First-principles data

Rb3SbH2 (space group P-1) by r2SCAN+rVV10 -> unit cell volume (12 atoms) 384.2 Å³